crystal	symmetry	case	functional	remark	result
rhombohedral Y3Fe7B2	R-3m, No. 166	-	DFT (r2SCAN)	-	states at the Fermi level per eV per atom of its element (Y 4d) 0.24; states at the Fermi level per eV per atom of its element (Fe 3d) 0.32; states at the Fermi level per eV per atom of its element (B 2p) 0.15
tetragonal Zr2AuGa	P4/mmm, No. 123	-	DFT (r2SCAN)	-	volume 19.0 Å³/atom
(11-20)-oriented trigonal Y3PSe2 surface	P-3m1, No. 164	8.0 Å thick film	DFT (PBEsol)	-	surface energy 1.24 J/m2
C49-TiSi2(131)/Si(111) interface with Al substituted for Si	-	areal density 1.3 × 10¹⁴ cm⁻²	DFT (r2SCAN)	an idealized interface; this method failed its lab check	segregation energy (from the interior of Si) -1.25 eV; segregation energy (from the interior of C49-TiSi2) -0.13 eV; partition energy (inside C49-TiSi2 less inside Si) -1.13 eV; shift of the electron barrier (doped less clean) -0.07 eV
monoclinic Cs2RbTlI4	P2/m, No. 10	-	r2SCAN+rVV10	-	electrons per atom (filled shells, Cs 5p) 6.0; band centre from the valence band top (filled shells, Cs 5p) -7.32 eV; electrons per atom (filled shells, Rb 4p) 6.0; band centre from the valence band top (filled shells, Rb 4p) -9.71 eV; electrons per atom (filled shells, Tl 6s) 2.0; band centre from the valence band top (filled shells, Tl 6s) -3.63 eV
tetragonal Y3PtZn2	P4/mmm, No. 123	-	DFT (PBEsol)	-	bulk modulus 81 GPa
monolayer BiOBr on Au(111)	-	-	r2SCAN+rVV10 with HSE06 band edges	this method failed a lab check: a barrier's change between two contacts, against spectra	hole barrier 3.16 eV
orthorhombic MoRh5	Cmmm, No. 65	-	DFT (r2SCAN)	-	interband ε2 (3 eV) 25; interband ε2 (5 eV) 5.4